Simulation summary

Formula, Symmetry, Functional, Real part of the dielectric function at 633 nm, Imaginary part of the dielectric function at 633 nm
Ca3GaN, Pm-3m, r2SCAN, 1.3, 5.0
cubic Sr12Ag6In, "Im-3, No. 204", r2SCAN, -5.9, 12
SrMgSn6, Amm2, r2SCAN, -10, 27
hexagonal YRh6Si4, "P-6m2, No. 187", r2SCAN, 3.4, 23
tetragonal HfRh4Zn2Ge, "P4/mmm, No. 123", r2SCAN, 11, 18
orthorhombic TiTa3Co2, "Fmm2, No. 42", r2SCAN, -1.9, 28
monoclinic Ca2AlSi, "P21/m, No. 11", r2SCAN, 5.0, 16
cubic Mg2FeO4, "Fd-3m, No. 227", r²SCAN+U, 0.10, 0.20
cubic V2RuGa, "F-43m, No. 216", r2SCAN, 23, 35
monoclinic La3MgCo, "C2/m, No. 12", r2SCAN, -5.5, 22
orthorhombic LaPtSn2, "Immm, No. 71", r2SCAN, 6.4, 19
orthorhombic VIrB3, "Cmcm, No. 63", r2SCAN, 4.6, 24